Computed values

Calculations on Li2CaBeN2 (R-3m) with DFT (r2SCAN) yield a unit cell volume (hexagonal axes) of 203.0 Å³ and a number of atoms in the cell of 18. Calculations on GaAlFe6Si4 (P6/mmm) with rVV10 yield a unit cell volume of 164.3 Å³ and a number of formula units Z of 1. With rev-vdW-DF2, we obtain for tetragonal BiOBr (P4/nmm) a unit cell volume of 127.1 Å³, a number of atoms in the cell of 6 and a volume per atom of 21.19 Å³. With DFT (LDA), we obtain for SrAs3 (C2/m) a unit cell volume (Z = 4) of 376.3 Å³. Calculations on YB6 (Pm-3m) with HISS yield a unit cell volume of 67.28 Å³ and a number of formula units Z of 1. With r2SCAN+U, we obtain for NiMg4O5 (C2/m) a unit cell volume (Z = 2) of 185.0 Å³. Calculations on ZnCdLi2As2 (R3m) with DFT-PBEsol yield a unit cell volume (hexagonal axes) of 334.9 Å³ and a number of atoms in the cell of 18. Calculations on Mo2LiNaO6 (R32) with PET-MAD-S 1.6 (machine-learned potential) yield a unit cell volume (hexagonal axes) of 324.0 Å³ and a number of formula units Z of 3. With DFT-PBEsol, we obtain for ZrTaGe2 (P4/mmm) a unit cell volume of 74.25 Å³ and a number of atoms in the cell of 4. Calculations on zinc-blende CdS (F-43m) with hybrid DFT (HSE06) yield a unit cell volume (Z = 4) of 203.9 Å³. Calculations on InGeP (P3m1) with OFR2 yield a unit cell volume (3 atoms) of 62.18 Å³ and a volume per atom of 20.73 Å³. With DFT (r2SCAN), we obtain for MgCs2Br2Cl2 (I4/mmm) a unit cell volume of 491.4 Å³ and a number of atoms in the cell of 14. Calculations on CdSiCl6 (R-3) with r2SCAN-L yield a unit cell volume (hexagonal axes, 24 atoms) of 527.3 Å³. With r2SCAN+rVV10, we obtain for Ru4YCs3Si2P2 (Cmcm) a unit cell volume of 3206 Å³ and a number of atoms in the cell of 96. Calculations on Fe3Ge (I4/mmm) with DFT (r2SCAN) yield a unit cell volume (8 atoms) of 98.56 Å³. With DFT (r2SCAN), we obtain for NaCo2N2 (P-3m1) a unit cell volume of 54.40 Å³ and a number of formula units Z of 1. Calculations on Cd2SSe (C2/m) with MACE-MPA-0 (machine-learned potential) yield a unit cell volume of 356.7 Å³, a number of formula units Z of 4 and a volume per atom of 22.29 Å³. With r2SCAN+rVV10, we obtain for Ba2AgO (Cmme) a unit cell volume (Z = 4) of 541.8 Å³. With rVV10, we obtain for MoZrHfTe6 (P3m1) a unit cell volume of 264.0 Å³, a number of formula units Z of 1 and a volume per atom of 29.33 Å³. Calculations on InBN2 (P-4m2) with PET-OMAD-S (machine-learned potential) yield a unit cell volume (Z = 1) of 39.70 Å³. Calculations on Cu2SrS2 (Pnma) with DFT (r2SCAN) yield a unit cell volume (Z = 4) of 359.8 Å³. With MACE-MPA-0 (machine-learned potential), we obtain for Al3CuNi2 (P4mm) a unit cell volume of 75.48 Å³ and a number of atoms in the cell of 6. With LAK, we obtain for BiBaS3 (Pm-3m) a unit cell volume (5 atoms) of 146.2 Å³. With DFT (r2SCAN), we obtain for D022 Pd3V a unit cell volume of 117.0 Å³ and a number of formula units Z of 2. Calculations on Ru7Sr4Sb8 (C2/m) with DFT (r2SCAN) yield a unit cell volume (76 atoms) of 1791 Å³. With DFT-PBE, we obtain for Ni4N (Pm-3m) a unit cell volume of 52.28 Å³ and a number of formula units Z of 1. With DFT (r2SCAN), we obtain for HfFeGe (P-62m) a unit cell volume (Z = 3) of 139.9 Å³ and a volume per atom of 15.54 Å³. Calculations on CsCl-type AlNi with PET-MAD-S 1.6 (machine-learned potential) yield a unit cell volume (2 atoms) of 23.46 Å³. With DFT-PBEsol, we obtain for AlBi2ScO6 (R3) a unit cell volume (hexagonal axes, 30 atoms) of 366.4 Å³. With DFT (r2SCAN), we obtain for CoThH2 (Cmcm) a unit cell volume (16 atoms) of 205.4 Å³. Calculations on Sn4GeSe10 (P-3m1) with MACE-MPA-0+D3(BJ) (machine-learned potential) yield a unit cell volume (15 atoms) of 374.2 Å³. With DFT (r2SCAN), we obtain for Rb2Cd2F4BrCl (I4mm) a unit cell volume (Z = 2) of 472.9 Å³.